Q: What does SevenNet-0 (machine-learned potential) give for AuIn3Sb2Te2 in P-4m2, tetragonal?
A: The minimum optical phonon frequency ω_min at the Γ point (imaginary modes negative) is 22.14 cm⁻¹.

Q: What does DFT-PBEsol give for Ta2Ni5Pd intermetallic in P4/mmm, tetragonal?
A: The crystallographic density Dx is 12.69 g/cm^3, the signed distance to the hull of all other phases (positive above) is 42 meV per atom and the electronic DOS g(EF) is 0.38 per eV per atom.

Q: What does DFT-r2SCAN give for TiCoZn intermetallic in Cmcm, orthorhombic?
A: The log-log slope of magnetic moment versus volume is 12.0 and the bulk modulus B is 141 GPa.

Task: estimate the r²SCAN+rVV10 with HSE06 band edges result for fcc Cu (100) on an orthorhombic BaTiO3 (100) substrate (remark: this method failed a lab check: a barrier's change between two metals on one substrate).
Answer: barrier height ΦBn 0.21 eV and barrier height ΦBp 3.30 eV

Task: estimate the r²SCAN+rVV10 result for As8Ga31ReSb24 in Cm, monoclinic.
Answer: magnetic moment per atom 0.00 μB/atom

Q: What does rMS-RPBEl give for As3Ga2In2P in P3m1, trigonal (at 2 GPa)?
A: The theoretical band-gap energy is 0.00 eV.

Q: What does DFT (LDA) give for AgCd2GaSe4 (silver cadmium gallium selenide) in Cm, monoclinic (-1% biaxial strain in the (010) plane)?
A: The theoretical band-gap energy is 0.00 eV.
Experimentally, unstrained AgCd2GaSe4 (phase not stated) has a band gap of 1.74 eV (77 K, approximate value).

Q: What does DFT-r2SCAN give for In3GaAlSb5 in Cm (remark: without LO-TO splitting)?
A: The highest Γ-point phonon frequency is 303 cm⁻¹.

Task: estimate the DFT-r2SCAN result for the (111) surface of ScCo in Pm-3m (ending in Co over Sc).
Answer: work function Φ 3.38 eV

Q: What does r²SCAN+rVV10 give for a neutral In monovacancy in InTe (indium(II) telluride) in Fm-3m, cubic (In-rich)?
A: The formation energy is 0.23 eV.

Task: estimate the DFT-r2SCAN result for BaGeO8V2 in P-3, trigonal.
Answer: elastic tensor component C15 2.7 GPa

Q: What does r²SCAN+rVV10 give for AsTe2Ti2 in R-3m, rhombohedral?
A: The wavelength at the reflectance minimum is 570 nm and the minimum reflectance of the dip is 42 %.

Q: What does DFT-HSE06 give for CrCo2 intermetallic in Cmcm, orthorhombic (-2% biaxial strain in the (001) plane)?
A: The volume is 9.8 A^3/atom.

Task: estimate the DFT-r2SCAN result for ZrTaC2 (zirconium tantalum carbide) in R-3m, rhombohedral.
Answer: −ΔE_rxn with solid Ni 0.00 eV per Ni atom and relative mass increase Δm/m0 for the first Ni uptake step 0.0 %

Q: What does DFT-r2SCAN give for Ca2O6SbSc in C2/m, monoclinic?
A: The 2p-projected electron count per O site in the occupied bands is 5.2 and the band center ε_2p − E_VBM of occupied O states is -1.78 eV.

Q: What does r²SCAN+rVV10 give for CuWF8 (copper tungsten fluoride) in P63/mmc, hexagonal?
A: The crystallographic density Dx is 4.63 g/cm^3, the signed distance to the hull of all other phases (positive above) is 253 meV per atom and the cohesive energy Ec is 4.30 eV/atom.

Task: estimate the r²SCAN+U result for K3O8P2Pu in P21/m, monoclinic.
Answer: spontaneous magnetization 0.29 T

Task: estimate the DFT-r2SCAN result for La2CuZn3 intermetallic in Pmm2, orthorhombic.
Answer: 3d-projected electron count per Zn site in the occupied bands 9.9 and band center ε_3d − EF of occupied Zn states -7.33 eV

Task: estimate the HSE06 + spin-orbit coupling result for p-type transport in Ba2OP2Zn2 in C2/m, monoclinic.
Answer: maximum power factor divided by relaxation time at 300 K 21 ×10¹⁰ W/(m K² s), maximum power factor divided by relaxation time at 600 K 44 ×10¹⁰ W/(m K² s) and maximum power factor divided by relaxation time at 900 K 61 ×10¹⁰ W/(m K² s)

Task: estimate the DFT-r2SCAN result for Ba4Sr3Ca4 intermetallic in C2/m, monoclinic.
Answer: electronic density of states at the Fermi level N(EF) 0.96 per eV per atom

Q: What does DFT-r2SCAN give for a random alloy of Pd4S0.5Se0.5 in P-421c?
A: The volume is 15.4 A^3/atom.

Task: estimate the DFT-HSE06 result for Ga2In5As2Sb5 in R3m (at 0.5 GPa).
Answer: theoretical band-gap energy 0.00 eV

Task: estimate the DFT-r2SCAN result for LaPdPt2Ga2 intermetallic in P-3m1, trigonal.
Answer: theoretical band-gap energy 0.00 eV

Q: What does vdW-DF-cx give for Se3TeZr2 in P3m1, trigonal?
A: The electronic density of states near the Fermi level (within about 0.2 eV) is 0.222 states/eV per atom.